{"compound": "amorphous Al32B8O60", "method": "r²SCAN with HSE06's shift", "remark": "a learned potential made the glass", "theoretical E_Tauc [eV]": 5.916, "index of refraction at 633 nm": 1.650}
{"compound": "amorphous Si21.3Al18.9O37.7N22.1", "method": "r²SCAN with HSE06's shift", "remark": "a learned potential made the glass", "theoretical E_Tauc [eV]": 5.33, "index of refraction at 633 nm": 1.775}